First-principles data

| compound | space group | method | remark | result |
|---|---|---|---|---|
| β-MgSO₄ | - | PBE0 | - | magnetic moment 0.00 μB per formula unit |
| monoclinic Rb₂NiIO₆ | C2/m, No. 12 | r2SCAN | - | net moment 0.00 μB/formula unit |
| monoclinic LiCu₂Cd₄Ga₃Se₁₀ | C2, No. 5 | r2SCAN | - | total magnetization 0.00 μB per formula unit |
| orthorhombic Sc₅Si₂Te₂ | Cmce, No. 64 | r2SCAN | - | total magnetic moment per formula unit 1.96 μB |
| monoclinic Sr₂ZnTaO₅F | Pc, No. 7 | r2SCAN | - | net moment 0.00 μB/formula unit |
| trigonal Ni₄₈Ag₁₃Ge₁₇ | P3, No. 143 | r2SCAN | the magnetic order is undecided | net moment 1.57 μB/formula unit |
| monoclinic SrTbF₅ | P2₁/c, No. 14 | r2SCAN | 4f moments left out | total magnetic moment 0.00 μB per formula unit |
| cubic Ta₂MnFe | Fm3̄m, No. 225 | mBEEF | other calculations of this phase find no net moment | net moment 1.12 μB/formula unit |
| tetragonal Sn₂PoTe | P4/mmm, No. 123 | r2SCAN | - | total magnetic moment per formula unit 0.00 μB |
| orthorhombic Hf₂SiRuN₄ | Pmmm, No. 47 | SCAN | another spin order may be lower | magnetic moment per formula unit 1.47 μB |
| rhombohedral LiPd₂ | R3̄m, No. 166 | r2SCAN | - | net magnetic moment 0.00 μB per formula unit |
| rhombohedral RaBaTi₂O₆ | R3m, No. 160 | r2SCAN | - | total spin moment 0.00 μB per formula unit |
| tetragonal TiNiAl₅ | P4/mmm, No. 123 | r2SCAN | - | net moment per formula unit 0.00 μB |
| Hg2MoF5 | C2/m | r2SCAN+U | - | total magnetization 0.00 μB per formula unit |
| tetragonal EuCuAs | P4/nmm, No. 129 | BEEF-vdW | another spin order may be lower | magnetic moment 7.02 μB per formula unit |
| Ni2Hg6Zn5 | I-43m | PBE | - | total magnetic moment 0.00 μB per formula unit |
| monoclinic YTiN₂ | C2/m, No. 12 | r2SCAN | - | total magnetic moment per formula unit 0.00 μB |
| trigonal La₂Y₂O₅Se | P3̄m1, No. 164 | r2SCAN | - | total magnetization 0.00 μB per formula unit |
| tetragonal BaCu₂As₄ | I4/mmm, No. 139 | r2SCAN | - | total spin moment per formula unit 0.00 μB |
| monoclinic NbSe | P2₁/m, No. 11 | r2SCAN+rVV10 | - | total magnetic moment 0.00 μB per formula unit |
| trigonal BiInTe₃ | P3m1, No. 156 | rev-vdW-DF2 | - | total spin moment 0.00 μB per formula unit |
| Zn2In3 | I-43d | r2SCAN | - | net moment per formula unit 0.00 μB |
| monoclinic ThTeClF | P2₁/m, No. 11 | r2SCAN+D4 | - | net moment per formula unit 0.00 μB |
| hexagonal CrAl₃ | P6₃/mmc, No. 194 | TM | another spin order may be lower | net moment m per formula unit 2.42 μ_B |